| crystal | symmetry | theory | result |
|---|---|---|---|
| SnPdPr | P-62m | PBE | unit cell volume (Z = 3) 214.3 Å³ |
| AuRb3Si4 | Pmmn | r2SCAN | conventional cell volume 512.0 Å³; number of atoms in the cell 16; volume per atom 32.00 Å³ |
| Sn2SrSbAs | C2/m | r2SCAN50 | unit cell volume 597.2 Å³; number of formula units Z 4 |
| CaGeO3 | I4_1/a | HSE06 | cell volume V 1944 Å³; number of atoms in the cell 160; volume per atom 12.15 Å³ |
| Mo3TaC2N2 | P3m1 | r2SCAN | unit cell volume (Z = 1) 83.52 Å³; volume per atom 10.44 Å³ |
| Mo2Ti | Cmmm | r2SCAN+SOC | volume of the unit cell 187.7 Å³; number of formula units Z 4 |
| Na3SbTe3 | R3m | LDA | conventional cell volume (hexagonal axes, 21 atoms) 635.4 Å³; volume per atom 30.25 Å³ |
| AlAu2Mg | P4/mmm | r2SCAN | volume of the unit cell (4 atoms) 67.20 Å³ |
| HgSrTe2 | Pnnm | r2SCAN | cell volume 310.2 Å³; number of formula units Z 2 |
| TlLi3Te3 | Pm-3m | PBE | volume of the unit cell (7 atoms) 218.7 Å³; volume per atom 31.25 Å³ |
| InPdPtSc | Imm2 | GAM | unit cell volume (8 atoms) 146.4 Å³ |
| Zn2AuRu | P4/mmm | r2SCAN | cell volume V 57.60 Å³; number of formula units Z 1 |
| InSb | Cmcm | OFR2 | volume of the conventional unit cell 666.0 Å³; number of atoms in the cell 24 |
| GeTe | R-3m | LDA | conventional cell volume (hexagonal axes) 310.5 Å³; number of atoms in the cell 12 |
| GaNiY2 | P4/mmm | PBEsol | unit cell volume 81.19 Å³; number of formula units Z 1; volume per atom 20.30 Å³ |
| Zn2SiGeP4 | Pc | PBEsol | unit cell volume 307.6 Å³; number of atoms in the cell 16 |
| PbPtAl2Ca | Fmm2 | PBEsol | cell volume 429.7 Å³; number of formula units Z 4 |
| Sr2Ba2SSe3 | Pmmm | PBEsol | unit cell volume (8 atoms) 254.1 Å³; volume per atom 31.76 Å³ |
| Zn2MgO3 | P6_3mc | PBEsol | unit cell volume 143.3 Å³; number of atoms in the cell 12 |
| infinite-layer NiPrO2 | - | SevenNet-l3i5 (machine-learned potential) | cell volume (Z = 1) 52.40 Å³ |
| MnLaSi2 | Cmcm | MACE-MPA-0 (machine-learned potential) | unit cell volume (Z = 4) 304.8 Å³; volume per atom 19.05 Å³ |
| MoWTa2Se8 | Pmm2 | PBE+D3(BJ) | unit cell volume 246.1 Å³; number of formula units Z 1 |
| CaSi2 | P4_132 | WC | volume of the conventional unit cell (Z = 4) 253.9 Å³ |
| AgSbSn2 | P4/mmm | r2SCAN | unit cell volume 98.00 Å³; number of atoms in the cell 4; volume per atom 24.50 Å³ |